Calculated properties

Within AM05, SrPt3Ag2 (P6/mmm) is found to have a unit-cell volume of 114.1 Å³, a number of atoms in the cell of 6 and a volume per atom of 19.01 Å³. Within PET-OMat-S (machine-learned potential), HfTaSi (Pnma) is found to have a volume of the conventional unit cell (Z = 4) of 212.7 Å³. AgRh2S4 (Fd-3m) was studied in r2SCAN, where its unit cell volume (Z = 8) equals 1027 Å³ and its volume per atom equals 18.34 Å³. RaP2O6 (P-31m) was studied in r2SCAN, where its unit-cell volume (9 atoms) equals 109.6 Å³. CSi3 (P-6m2) was studied in PET-MAD-S 1.6 (machine-learned potential), where its unit cell volume (8 atoms) equals 116.9 Å³. Within PBEsol, MnP-type NiGe is found to have a cell volume V of 107.7 Å³ and a number of formula units Z of 4. Within MACE-MPA-0+D3(BJ) (machine-learned potential), Be3ZnSTe3 (R3m) is found to have a cell volume V (hexagonal axes) of 513.2 Å³ and a number of formula units Z of 3. TiV5Pd2 (P-4m2) was studied in r2SCAN, where its cell volume equals 113.3 Å³ and its number of formula units Z equals 1.